Simulation summary

Pt7Ni4 [P-1] was studied in DFT (r2SCAN), where its magnetic moment per formula unit equals 6.16 μB. Within DFT (r2SCAN), CdTi5Nb6O26 [P2/m] is found to have a net moment per formula unit of 0.00 μB. Within DFT (r2SCAN), CsTl2F3 [P31] is found to have a total magnetic moment per formula unit of 0.00 μB. CoIn2GeO6 [R3] was studied in hybrid DFT (HSE06) (remark: other calculations of this phase find no net moment), where its magnetic moment equals 3.0 μB/formula unit. Within DFT (r2SCAN), Ba6B41O13 [C2] is found to have a magnetic moment of 0.00 μB/formula unit. Within DFT (r2SCAN), Tl3AsSe3 [R3m] is found to have a magnetic moment of 0.00 μB per formula unit. Ca2AgTa3O10 [I-4m2] was studied in DFT (r2SCAN), where its magnetic moment equals 0.00 μB/formula unit. Within TASK, CrAl8 [I4/mmm] is found to have a total magnetic moment of 3.34 μB per formula unit. Within DFT (r2SCAN), orthorhombic CaTiO3 [Pnma] is found to have a magnetic moment of 0.00 μB/formula unit. Within r2SCAN+rVV10, K2NiF4-type Sr2MnO4 is found to have a total spin moment per formula unit of 0.00 μB. L21 Fe2CoGa [Fm-3m] was studied in DFT (r2SCAN), where its magnetic moment per formula unit equals 7.26 μB. Within DFT (LDA), RbMgCrCl6 [P312] is found to have a magnetic moment of 3.00 μB per formula unit. CaAuIn [Pnma] was studied in r2SCAN+rVV10, where its total spin moment equals 0.00 μB/formula unit. Within DFT (r2SCAN), Ti5FeRu4 [P4/mmm] is found to have a net magnetisation per formula unit of 0.00 μ_B. LaV2Al20 [Fd-3m] was studied in PBE+D3, where its magnetic moment equals 0.00 μB/formula unit. Na3CeU3Se8 [R-3m] was studied in r2SCAN+rVV10, where its net magnetisation per formula unit equals 9.0 μ_B. CsCl-type HfRh was studied in r2SCAN+D3, where its total spin moment per formula unit equals 0.00 μB. TiCo4Au [F-43m] was studied in DFT (PBEsol), where its magnetic moment equals 4.55 μB/formula unit. Sr2PbMoO6 [R3] was studied in DFT (r2SCAN), where its net magnetisation per formula unit equals 0.00 μ_B. Within DFT (r2SCAN), CsScO2 [P4/nmm] is found to have a total magnetic moment of 0.00 μB per formula unit. Ti5Al11 [C2/m] was studied in DFT (r2SCAN), where its total spin moment equals 0.00 μB/formula unit. Within DFT (LDA), MnCr6Ga6 [Immm] (remark: another spin order may be lower) is found to have a net magnetisation per formula unit of 3.68 μ_B. Within DFT (r2SCAN), Mn2Co4SiGe [P4/mmm] is found to have a total magnetic moment of 10.0 μB per formula unit. TiWFe3Be [P63mc] was studied in DFT (r2SCAN), where its net magnetisation per formula unit equals 0.00 μ_B. Within DFT (r2SCAN), Nb3Mn8Ga [P3m1] is found to have a total magnetic moment of 0.00 μB/formula unit. Within DFT (LDA), MnIn2 [P4/mmm] (remark: other calculations of this phase find no net moment) is found to have a total spin moment of 2.58 μB per formula unit. TlCuS [P4/nmm] was studied in DFT (r2SCAN), where its magnetic moment equals 0.00 μB per formula unit. Within r2SCAN+rVV10, TlCeSiS4 [P-1] is found to have a magnetic moment per formula unit of 0.00 μB. Within DFT (r2SCAN), Ta2O5 [P6/mmm] is found to have a net magnetisation per formula unit of 0.00 μ_B. TiZn2 [Fd-3m] was studied in DFT (r2SCAN), where its net magnetic moment equals 1.34 μB per formula unit. Within r2SCAN+rVV10, USbN [P4/nmm] (remark: the magnetic order is undecided) is found to have a magnetic moment per formula unit of 0.00 μB. Within DFT (r2SCAN), Au4IrO4 [C2/m] is found to have a magnetic moment of 0.00 μB per formula unit.